| crystal | symmetry | case | method | surface energy [J/m2] |
|---|---|---|---|---|
| (100)-oriented NaV3(PO4)3 surface | Ima2, #46 | a half-occupied layer of O termination above a half-occupied layer of NaPO2, a half-occupied layer of O and VO2 | r²SCAN | 0.86 |